Calculated properties

DFT (r2SCAN) gives Zn3W (space group Pm-3m, cubic) a volume of the conventional unit cell (4 atoms) of 55.82 Å³. DFT (r2SCAN) predicts that LaCu2Sn2 (space group P4/nmm) has a cell volume V of 214.7 Å³, a number of formula units Z of 2 and a volume per atom of 21.47 Å³. r2SCANh predicts that Sn2Cd2GeTe3SeS (space group P3m1, trigonal) has a conventional cell volume (10 atoms) of 297.3 Å³. DFT (r2SCAN) predicts that TiCaAs2 (space group R-3m, rhombohedral) has a unit cell volume (hexagonal axes, Z = 3) of 253.9 Å³.